Simulation summary

When Bi₃SeS₃ [No. 11] is calculated with r2SCAN + SOC (remark: The undoped crystal's own electrons and holes change the coefficient by 10 μV/K or more up to 10²¹ per cm³ at 300 K, up to 10²¹ at 600 K and up to 10²¹ at 900 K, and the second set's often at heavier doping and lower temperature too. Those values, of which some even have their sign reversed, hang on the overlap, and on giving electrons and holes the same relaxation time. r2SCAN can close a real gap. HSE06 gives these bands no gap), the intrinsic thermopower along the most conductive direction at 300 K is 0 μV K⁻¹, the intrinsic thermopower along the most conductive direction at 600 K is -3 μV K⁻¹, the intrinsic thermopower along the most conductive direction at 900 K is -7 μV K⁻¹, the intrinsic thermopower along the second most conductive direction at 300 K is -4 μV K⁻¹, the intrinsic thermopower along the second most conductive direction at 600 K is -8 μV K⁻¹ and the intrinsic thermopower along the second most conductive direction at 900 K is -13 μV K⁻¹.
We ran DFT-r2SCAN on the Ba-Mg compound BaMg [No. 221] and found that its shear elastic modulus is 11.0 GPa, its E-modulus is 27.0 GPa, its Poisson ratio is 0.23, its D_calc is 3.19 g/cm^3, its bulk modulus under hydrostatic loading is 16.6 GPa and its universal anisotropy index A^U is 2.0.
When Na₂Ni₃(PO₄)₂(OH)₂ [No. 12] is calculated with DFT-HSE06, the max abs(m) in Ni atomic spheres is 1.71 μB.
When Y substituting for Mg in akimotoite (MgSiO3) [R-3] (1 in 8) is calculated with DFT-r2SCAN, the ΔE_sub is 3.5 eV.
We ran DFT-r2SCAN on bismuth scandium oxide (BiScO₃) [No. 14] and found that its ΔH_f is -2.5 eV per atom.
We ran DFT-r2SCAN on lanthanum magnesium iridium boride (La₂MgIr₅B₂) [No. 127] and found that its average La Bader charge is 1.48 e, its average Mg Bader charge is 1.60 e, its average Ir Bader charge is -0.94 e and its average B Bader charge is 0.06 e.
When B₅AlN₄P₂ [No. 146] (+1% biaxial strain in the (0001) plane, other dimensions held) is calculated with DFT-r2SCAN, the harmonic mean of the directional hole effective masses is 0.830 m_e, the ΔE vs. the undeformed cell is 3.693 meV/atom and the avg. in-plane stress (+ = tension) is 6.746 GPa.
When vanadium telluride (V₅Te₈) [No. 12] is calculated with r2SCAN+rVV10, the elastic stiffness constant C44 is 39.3 GPa, the elastic stiffness constant C55 is 39.2 GPa, the elastic stiffness constant C66 is 40.7 GPa, the elastic stiffness constant C15 is -0.9 GPa, the elastic stiffness constant C25 is -5.5 GPa and the elastic stiffness constant C35 is 6.0 GPa.
When the La-Rh-Ga compound La₂Rh₂Ga [No. 15] is calculated with DFT-r2SCAN, the electronic density of states at the Fermi level N(E_F) is 0.45 per eV per atom.
We ran r2SCAN+rVV10 on Ge₂₅Se₅₅Te₂₀ glass (remark: a learned potential made the glass; its conductivities tend to be high) and found that its Cahill-Watson-Pohl minimum thermal conductivity at T = 300 K is 0.24 W/m·K, its high-T Cahill-Watson-Pohl minimum thermal conductivity is 0.24 W/m·K, its compressional wave velocity is 2.11 km s⁻¹ and its transverse acoustic velocity is 1.15 km s⁻¹.
When yttrium cobalt silicide (YCo₂Si) [No. 63] is calculated with DFT-r2SCAN, the incompressibility is 133 GPa.
We ran r2SCAN with HSE06 band edges on Te vacancy in CuAlTeS [Cc] and found that its transition level (2+/0) above E_v is 0.66 eV, its transition level (2+/0) below E_c is 1.82 eV, its acceptor level (0/-) above E_v is 1.22 eV and its acceptor level (0/-) below E_c is 1.26 eV.
When bismuth titanium tantalum oxide (Bi₃TiTaO₉) [No. 4] is calculated with DFT-r2SCAN, the density of states effective mass for electrons is 2.5 m_e, the effective density of states at the conduction band edge at 300 K is 9.9e+19 per cm³, the CB1–CB2 separation is 0.01 eV, the effective mass of a hole (m*_h) is 3.5 m_e, the hole DOS mass m_dh is 6.0 m_e and the effective DOS N_v (T = 300 K) is 3.7e+20 per cm³.
We ran DFT-r2SCAN on lithium palladium antimonide (LiPd₂Sb) [No. 225] and found that its D_calc is 8.964 g/cm^3, its average nearest-neighbor distance is 2.739 Å, its unit cell dimension a is 6.325 Å and its ⟨d_NN⟩ (Li site, 8-fold coordination) is 2.739 Å.
When the Ca-Rh-Ir compound Ca₄RhIr [No. 15] is calculated with DFT-r2SCAN, the spectral width of the hyperbolic regime is 0.00 eV and the mean interband ε″ (800–2500 nm) is 26.
When Sr2MgGa3Al4 [P-4m2] is calculated with DFT-r2SCAN, the magnitude of the Mg quadrupole coupling constant is 8.13 MHz and the highest NQR transition frequency for Mg is 2.44 MHz.
When F vacancy in NaAgZnF4 [Imma] (site 8i at 0.23 0.25 0.04) is calculated with DD-RSH-CAM, the transition level (+/-) above E_v is 6.14 eV and the transition level (+/-) below E_c is 1.29 eV.
We ran r2SCAN+rVV10 on BiSbTe₃ [No. 11] and found that its D_calc is 6.96 g/cm^3, its energy above the lowest-energy combination of other phases is -1 meV/atom and its energy of cohesion is 2.77 eV per atom.
We ran optPBE-vdW on a neutral vacant Rh site in magnesium rhodium nickel carbide (MgRh₂NiC) [No. 123] (30-atom cell) (remark: doubtful: the average over energy may be far from the value at the Fermi level itself, and can even change the other way) and found that its average DOS within approximately ±0.4 eV of the Fermi level is 0.419 states/eV per atom.
We ran PBEsol+DMFT on magnesium manganese mercury selenide (Mg₃Mn₂HgSe₆) [No. 156] (on the lattice of Mg3Mn2HgS6) and found that its highest long-lived on-site d-electron moment in the paramagnetic (PM) phase is 4.769 μB and its max. instantaneous d moment is 4.793 μB.
We ran r2SCAN shifted to the HSE06 gap on potassium calcium thorium fluoride (K₂CaThF₈) [No. 119] and found that its refractive index in the long-wavelength limit is 1.47, its clamped-ion dielectric permittivity ε(∞) is 2.16, its optical constant n at 589 nm is 1.48, its long-wavelength refractive-index anisotropy is 0.000, its Δn(589 nm) is 0.000 and its Abbe number is 96.
We ran OFR2 on the Ru-Cu-Al compound RuCu₃Al₅ [No. 119] (-1.2% uniaxial strain along [100]) and found that its average DOS within approximately ±0.2 eV of the Fermi level is 0.464 states/eV per atom.
We ran r2SCAN+rVV10 shifted to the HSE06 gap on KCdCl₂F [No. 11] and found that its photon energy hν at the 1 per micron onset of direct absorption is 5.37 eV, its calculated absorption onset energy minus bandgap is 0.25 eV, its photon energy hν at the 10 per micron onset of direct absorption is 6.13 eV, its α at 589 nm (direct transitions only) is 0.00 per μm and its ideal PCE at 0.5 μm absorber thickness (direct transitions only) is 0.0 %.
When the Sr-Ca-Ag-Sn compound SrCa₂Ag₂Sn₂ [No. 166] is calculated with DFT-r2SCAN, the magnitude of the Ca quadrupole coupling constant is 0.699 MHz, the highest NQR transition frequency for Ca is 0.150 MHz, the V_zz at the Ag nucleus is 15.5 ×10²¹ V/m², the EFG asymmetry (Ag) is 0.00, the V_zz at the Sn nucleus is 0.91 ×10²¹ V/m² and the EFG asymmetry (Sn) is 0.00.
We ran r2SCAN+rVV10 on PtO2(O2) [C2/m] and found that its largest phonon frequency in the Brillouin zone is 1610 cm-1, its average phonon frequency ⟨ω⟩ is 392 cm-1, its Debye characteristic temperature from the first moment of the phonon spectrum is 753 K, its widest gap in the phonon density of states is 938 cm-1, its ZPE is 73.0 meV/atom and its specific isochoric heat capacity c_v at T = 298 K is 0.358 J g⁻¹ K⁻¹.
We ran r2SCAN+rVV10 on TbH₂Br [No. 166] (remark: 4f levels left out) and found that its pressure coefficient of the band gap dE_g/dP is -20.3 meV/GPa, its calculated derivative of the band gap with respect to ln V is 0.68 eV, its calculated hydrostatic deformation potential of the lowest direct gap (dE/d ln V) is 0.28 eV and its bulk modulus under hydrostatic loading is 33.7 GPa.
When the La-Cu-In compound La₄Cu₃In₅ [No. 187] is calculated with DFT-PBEsol, the shear elastic modulus is 29 GPa and the E-modulus is 74 GPa.
When nickel cobalt chromium oxide (NiCoCrO₄) [No. 91] is calculated with r2SCAN+U, the average on-site IFC (Ni) is 233 N/m, the average on-site IFC (Co) is 240 N/m, the average on-site IFC (Cr) is 360 N/m and the average on-site IFC (O) is 214 N/m.
We ran r2SCAN with HSE06 band edges on interstitial Lu in Lu4Zr3O12 [P1] (remark: further charges may be stable) and found that its photoluminescence linewidth at 300 K for recombination of a valence-band hole with the defect in charge state +2 is 0.62 eV.
When TlAs2O6 [P-31m] (at 600 K) is calculated with DFT-r2SCAN, the median v_g (heat carriers, lowest-κ direction) is 1.8 km s⁻¹ and the median phonon lifetime (heat-carrying modes, minimum-κ direction) is 11 ps.
When PtSi on AlN(10-10) is calculated with DFT-r2SCAN, the interfacial energy σ is 1.74 J m⁻².
We ran DD-r2SCANH on C₃BrN [No. 11] (at 4 GPa) and found that its calculated lowest direct band-gap energy E_dir is 5.172 eV.